DFT results

When TiGe2O6 (P-31m) is calculated with derived from r2SCAN and from harmonic phonons (PBEsol), the harmonic heat capacity per volume at 298 K by PBEsol is 3.11 MJ/(m³·K).
When AgCrSe2 (R3m) (transition: Curie) is calculated with PBE force theorem, Monte Carlo, the Curie temperature by the force theorem is 131 K.
We ran LDA on Ga2TeSe (P-6m2) (+2.4% isotropic strain within the (0001) plane) and found that its lowest optical phonon at the zone centre (negative if imaginary) is 19.05 cm⁻¹.
When elpasolite Cs2NaLuCl6 is calculated with PBEsol, harmonic, the lowest optical phonon at Γ (negative if imaginary) by PBEsol is 13 cm⁻¹, the highest phonon at Γ without the LO shift by PBEsol is 288 cm⁻¹, the lowest phonon among the waves that double the cell (negative if imaginary) by PBEsol is 19 cm⁻¹, the most imaginary phonon (negative, or 0 if there is none) by PBEsol is 0 cm⁻¹, the top of the phonon spectrum by PBEsol is 293 cm⁻¹ and the mean phonon frequency by PBEsol is 115 cm⁻¹.